{"formula": "cesium hexafluoroarsenate", "sg": "R-3, No. 148", "xc": "r2SCAN", "effective mass of electrons [m0]": 0.92}
{"formula": "ordered TiI0.5Br1.5", "sg": "Pmn2_1, No. 31", "xc": "r2SCAN+U+rVV10", "valence-band density-of-states effective mass [m0]": 16, "effective density of states at the valence band edge at 300 K [cm^-3]": 1.5e+21, "valence-band separation Ev1 − Ev2 within the VBM spin channel [eV]": 0.00}
{"formula": "Cu2NpBr6", "sg": "P2_1/c, No. 14", "xc": "r2SCAN+U+rVV10", "mean atoms-in-molecules (AIM) charge on Cu [e]": 0.49, "mean atoms-in-molecules (AIM) charge on Np [e]": 2.09, "mean atoms-in-molecules (AIM) charge on Br [e]": -0.51}
{"formula": "CaAu4Cd2", "sg": "I4/mmm", "case": "(100) surface, 3.5 Å film", "xc": "HSE06", "remark": "doubtful", "density of electronic states g(E) within roughly 0.2 eV on either side of the Fermi level [states/eV per atom]": 0.414}
{"formula": "MnZrO3", "sg": "R3c, No. 161", "case": "neutral V(Mn), 40-atom cell, from the pure elements", "xc": "r2SCAN", "remark": "doubtful: two programs disagree under PBEsol", "formation enthalpy [eV]": 2.57}
{"formula": "TlBr(110)/Ba3P2O8(0001) heterojunction", "xc": "r2SCAN+rVV10 with HSE06 band edges", "VBM of TlBr relative to Ba3P2O8 [eV]": 0.973, "CBM of TlBr relative to Ba3P2O8 [eV]": -4.24}
{"formula": "Ag2MgSiSe3S", "sg": "Cm, No. 8", "xc": "r2SCAN with spin–orbit coupling", "undoped electrical conductivity over relaxation time at 900 K [×10¹⁸ per Ω m s]": 0.0018}
{"formula": "Ta4Nb3W2", "sg": "C2/m, No. 12", "xc": "r2SCAN", "mean atoms-in-molecules (AIM) charge on Ta [e]": 0.08, "mean atoms-in-molecules (AIM) charge on Nb [e]": 0.33, "mean atoms-in-molecules (AIM) charge on W [e]": -0.66}